Computed values

## PdIr2Sc4 (R-3m, rhombohedral)
r2SCAN meta-GGA results
V/N: 19 Å3/atom